At the DFT-PBEsol level, Ca3 Se1 Te2 (Immm, No. 71) shows a unit-cell volume of 350.0 Å³ and a number of atoms in the cell of 12.

At the optB86b-vdW level, Co1 Pt3 (I4/mmm, No. 139) shows a unit cell volume of 115.1 Å³ and a number of formula units Z of 2.

According to DFT-PBE, Fe2 H2 Hf1 Ti1 (Amm2, No. 38) has a cell volume V of 124.7 Å³ and a number of formula units Z of 2.

According to DFT-r2SCAN, As1 F2 O1 Rb1 (P2₁2₁2₁, No. 19) has a unit cell volume (20 atoms) of 354.0 Å³ and a volume per atom of 17.70 Å³.

According to DFT-r2SCAN, Ge1 O4 Si1 (P6₃mc, No. 186) has a unit-cell volume of 224.4 Å³ and a number of formula units Z of 2.

According to GFN1-xTB (tight binding), Ge7 Si4 Sn1 (Cm, No. 8) has a volume of the unit cell (24 atoms) of 577.6 Å³ and a volume per atom of 24.07 Å³.

At the r2SCAN+U+rVV10 level, KMnCl3 (Pm-3m) shows a unit cell volume (5 atoms) of 124.4 Å³.

According to DFT-PBEsol, Ru (Fm-3m) has a cell volume V (4 atoms) of 53.49 Å³.